## MnPtF₆ [R3̄, no. 148]
hybrid DFT (HSE06) results
largest local moment: 4.25 Bohr magnetons
saturation magnetization: 0.00 T
ferromagnetic stabilization energy relative to the lowest competing magnetic order: -5 meV per magnetic atom